Computed values

Calculations on AlTi2TaB8 [P6/mmm] with DFT-PBEsol yield a cell volume (Z = 1) of 103.0 Å³.
Calculations on VTi2CN2 [P-3m1] with BLYP (remark: doubtful) yield a cell volume of 58.85 Å³, a number of atoms in the cell of 6 and a volume per atom of 9.808 Å³.
With r²SCAN+rVV10, we obtain for C10H24Cl3CuN [P-1] a cell volume of 706.7 Å³ and a number of atoms in the cell of 78.
With r²SCAN+rVV10, we obtain for ThRa3S7 [Imm2] a cell volume of 654.7 Å³ and a number of formula units Z of 2.
Calculations on Os2Tc2Ti3Sb2 [R-3m] with DFT-r2SCAN yield a cell volume (hexagonal axes, 27 atoms) of 459.3 Å³ and a volume per atom of 17.01 Å³.
Calculations on Cu2MgSnSe4 [I-4] with DFT-r2SCAN yield a cell volume of 384.0 Å³ and a number of formula units Z of 2.
Calculations on Pt4Co8Ge5 [I4/m] with DFT-PBE yield a cell volume of 453.6 Å³, a number of atoms in the cell of 34 and a volume per atom of 13.34 Å³.
With DFT-PBEsol, we obtain for NbSiC2 [P3m1] a cell volume of 145.4 Å³, a number of formula units Z of 3 and a volume per atom of 12.12 Å³.
With PBE+U, we obtain for AgCr3V4O12 [P1] a cell volume (Z = 1) of 208.4 Å³.
Calculations on Sn2Al3PtY3 [P-62m] with MS-B86bl yield a cell volume of 198.0 Å³ and a number of atoms in the cell of 9.
Calculations on In6PAs5 [C222] with r²SCAN+D3(BJ)-ATM yield a cell volume (Z = 2) of 664.6 Å³ and a volume per atom of 27.69 Å³.
Calculations on V3Ru2 [C2/m] with r²SCAN+rVV10 yield a cell volume (Z = 2) of 131.4 Å³.
Calculations on NbHfSi2 [R-3m] with DFT-PBE yield a cell volume (hexagonal axes, 12 atoms) of 217.0 Å³.
With DFT-r2SCAN, we obtain for TiNa3OF5 [P2_1] a cell volume of 249.4 Å³ and a number of atoms in the cell of 20.
Calculations on InIrSm [P-62m] with DFT-r2SCAN yield a cell volume (9 atoms) of 197.3 Å³.
With rVV10, we obtain for Sr2SeI2 [R-3m] a cell volume (hexagonal axes) of 579.7 Å³ and a number of atoms in the cell of 15.
With rSCAN, we obtain for MgKRbCl4 [I4mm] a cell volume of 389.3 Å³ and a number of formula units Z of 2.
Calculations on HfTi2N3 [C2/m] with DFT-r2SCAN yield a cell volume of 247.2 Å³ and a number of atoms in the cell of 24.
Calculations on PbSrBr4 [P4/mmm] with PET-OMAD-S (machine-learned potential) yield a cell volume (6 atoms) of 193.2 Å³.
Calculations on NbHf2TiC2 [Pm] with MACE-MPA-0 (machine-learned potential) yield a cell volume (Z = 1) of 90.34 Å³.
Calculations on SnGeS2Se2 [Pm] with PBE+D3(BJ) yield a cell volume of 134.0 Å³ and a number of atoms in the cell of 6.
With DFT-PBEsol, we obtain for rock-salt TaC a cell volume of 87.74 Å³ and a number of formula units Z of 4.
With DFT-HSE06, we obtain for ZnAuSc2 [P4/mmm] a cell volume (4 atoms) of 76.40 Å³ and a volume per atom of 19.10 Å³.
With PBEsol+D3, we obtain for hexagonal CdTe a cell volume (Z = 2) of 133.5 Å³.